First-principles data

Calculations on Zr2Ru (space group Cmcm) with DFT-r2SCAN yield a mean Bader charge (Zr) of 0.93 e and a mean Bader charge (Ru) of -1.85 e.
Calculations on SbAs (space group P213) with r2SCAN+rVV10 yield an energy above hull of 50 meV/atom, a cohesive energy of 2.89 eV/atom, a density of 5.80 g/cm³ and a formation energy with spin-orbit coupling of 0.043 eV/atom. Experimentally, SbAs (allemontite, R-3m) has a density of 6 g/cm³.
Calculations on La12Ni6In (space group Im-3) with DFT-r2SCAN yield a nearest neighbours (Ni–Ni) of 2.56 Å, a nearest neighbours (La–Ni) of 2.76 Å and a nearest neighbours (La–In) of 3.69 Å.
With r2SCAN+rVV10, we obtain for SrAu2GeSe4 (space group I222) a hole mass (along c) of 0.29 m_e, a hole mass (along b) of 0.49 m_e and a hole mass (along a) of 1.9 m_e.
Calculations on LaHo3S6 (space group P21/m) with DFT-r2SCAN (remark: 4f moments left out) yield a net magnetic moment of 0.00 μB/atom.
With r2SCAN+rVV10, we obtain for Mg(H2PO4)2·2H2O (space group P21/c) a bulk modulus of 52 GPa.
With r2SCAN+rVV10, we obtain for Sc4SeS2 (space group R-3m) a computed band gap of 0.00 eV.
Calculations on Ti2VSn (space group Ama2) with DFT-r2SCAN yield a mean Bader charge (Ti) of 0.77 e, a mean Bader charge (V) of 0.07 e and a mean Bader charge (Sn) of -1.61 e.